a-SiB₁₂.₈₃₃C₂N₀.₈₃₃ (1.938 g/cc) | r2SCAN+rVV10 (remark: a learned potential made the glass) | harmonic specific heat at 100 K 0.203 J/g·K | harmonic specific heat at 150 K 0.433 J/g·K | harmonic specific heat at 200 K 0.674 J/g·K | harmonic specific heat at 250 K 0.894 J/g·K | harmonic specific heat at room temperature 1.08 J/g·K | harmonic specific heat at 400 K 1.37 J/g·K